Q: What does r²SCAN+rVV10 give for amorphous hafnium yttrium silicon oxide (Y/(Hf+Y+Si) = 0.19, Si/(Hf+Y+Si) = 0.1) (remark: a learned potential made the glass)?
A: The harmonic vibrational heat capacity per unit mass at 100 K is 0.128 J/g·K, the harmonic vibrational heat capacity per unit mass at 150 K is 0.191 J/g·K, the harmonic vibrational heat capacity per unit mass at 200 K is 0.241 J/g·K, the harmonic vibrational heat capacity per unit mass at 250 K is 0.278 J/g·K, the harmonic vibrational heat capacity per unit mass at 300 K is 0.306 J/g·K and the harmonic vibrational heat capacity per unit mass at 400 K is 0.342 J/g·K.